First-principles data

With DFT-r2SCAN, we obtain for La4Cu6MnS10 in No. 2 (remark: in its own antiferromagnetic order) a magnetic moment of 0.00 μB/formula unit.

Calculations on PbRuO3 in Pm-3m with DFT-PBEsol (remark: another spin order may be lower) yield a total magnetic moment of 1.26 μB per formula unit.

Calculations on Sc4TiVPd6 in C2/m with PBEsol+SOC (remark: another spin order may be lower) yield a total spin moment of 3.08 μB/formula unit.

With DFT-r2SCAN, we obtain for CaCo5As3 in No. 63 a net moment per formula unit of 0.00 μB.

With DFT-r2SCAN, we obtain for Ag3PbGe2Si2P6 in No. 42 a total magnetic moment of 0.00 μB/formula unit.

Calculations on CuCoB2O5 in No. 2 with r²SCAN+U yield a magnetic moment of 0.00 μB per formula unit.

Calculations on Rb2KNiF6 in No. 139 with r²SCAN+U (remark: the magnetic order is undecided) yield a total magnetic moment per formula unit of 1.0 μB.

Calculations on palmierite-type K2Sr(SO4)2 with DFT-r2SCAN yield a total magnetic moment per formula unit of 0.00 μB.

With DFT-r2SCAN, we obtain for RbPbBiTeO6 in No. 31 a total spin moment per formula unit of 0.00 μB.

With r²SCAN+rVV10, we obtain for BaSnH in No. 63 a total spin moment per formula unit of 0.00 μB.

With r²SCAN+rVV10, we obtain for Ni2Ga2S5 in No. 164 a magnetic moment per formula unit of 0.00 μB.

With DFT-r2SCAN, we obtain for Sr2GaTaO6 in No. 87 a net moment of 0.00 μB per formula unit.

With optB88-vdW, we obtain for MnSn2I6 in No. 162 (remark: the magnetic order is undecided) a magnetic moment of 5.00 μB/formula unit.

Calculations on Zn2Ti2O5 in Cm with r²SCAN+U (remark: the magnetic order is undecided) yield a total magnetic moment per formula unit of 0.00 μB.

Calculations on 6H-LiBa3Ru2O9 with DFT-HSE06 (remark: not the ground state) yield a total magnetic moment of 5.00 μB per formula unit.

Calculations on orthorhombic CaFeO3 with DFT-r2SCAN yield a net magnetic moment per formula unit of 0.00 μB.